We ran DFT-r2SCAN on Ti2TaFe3 (P4/mmm) and found that its volume-normalised absorption cross-section of a small spherical particle in water over 400–700 nm is 9.3 μm²/μm³ and its volume-normalised absorption cross-section of a small spherical particle in water over 700–1350 nm is 4.2 μm²/μm³.

When CaAl12 (I4/mmm) is calculated with DFT-r2SCAN, the volume-normalised absorption cross-section of a small spherical particle in water over 400–700 nm is 4.2 μm²/μm³ and the volume-normalised absorption cross-section of a small spherical particle in water over 700–1350 nm is 1.3 μm²/μm³.